{"formula": "Ba-Ni-Cd compound BaNi2Cd", "sg": "R-3m", "xc": "PBEsol+DMFT", "electronic specific heat coefficient Cel/T [mJ/(mol K²)]": 8.068}
{"formula": "Mg-Zr-Ni compound MgZrNi2", "sg": "P4/mmm", "case": "ordering with P4/mmm symmetry, 33% of pairs unlike", "xc": "PBEsol+DMFT", "electronic specific heat coefficient Cel/T [mJ/(mol K²)]": 7.352}
{"formula": "ordered Hf0.5Ti0.5WSi2", "sg": "Pmmm", "xc": "PBEsol+DMFT", "electronic specific heat coefficient Cel/T [mJ/(mol K²)]": 5.404}
{"formula": "Ru-Al-Co compound Ru3AlCo3", "sg": "R3m", "case": "-2.4% [0001] uniaxial strain", "xc": "PBEsol+DMFT", "remark": "not the ground state", "electronic specific heat coefficient Cel/T [mJ/(mol K²)]": 56.665}
{"formula": "TaPdAg", "sg": "I4mm", "xc": "PBEsol+DMFT", "electronic specific heat coefficient Cel/T [mJ/(mol K²)]": 2.106}
{"formula": "Cr-Cu compound Cr5Cu", "sg": "P2/m", "xc": "PBEsol+DMFT", "electronic specific heat coefficient Cel/T [mJ/(mol K²)]": 16.440}
{"formula": "zirconium molybdenum germanide Zr2MoGe2", "sg": "P4/mbm", "xc": "PBEsol+DMFT", "electronic specific heat coefficient Cel/T [mJ/(mol K²)]": 3.655}
{"formula": "Ru-Fe-Al compound Ru4FeAl3", "sg": "P4/mmm", "xc": "PBEsol+DMFT", "electronic specific heat coefficient Cel/T [mJ/(mol K²)]": 24.448}
{"formula": "cobalt (Co)", "sg": "Pm-3n", "xc": "PBEsol+DMFT", "electronic specific heat coefficient Cel/T [mJ/(mol K²)]": 21.96, "measured": "Co (P63/mmc): Sommerfeld coefficient = 4.73 mJ/(mol K²) (low-temperature specific heat)"}
{"formula": "HoFe3Cu2", "sg": "P6/mmm", "xc": "PBEsol+DMFT", "electronic specific heat coefficient Cel/T [mJ/(mol K²)]": 77.64}
{"formula": "Zr2CrMnCo2", "sg": "Cmcm", "case": "-1.5% biaxial strain in the (100) plane", "xc": "PBEsol+DMFT", "electronic specific heat coefficient Cel/T [mJ/(mol K²)]": 38.640}
{"formula": "iridium cobalt germanide IrCoGe2", "sg": "P4/mmm", "xc": "PBEsol+DMFT", "electronic specific heat coefficient Cel/T [mJ/(mol K²)]": 8.840}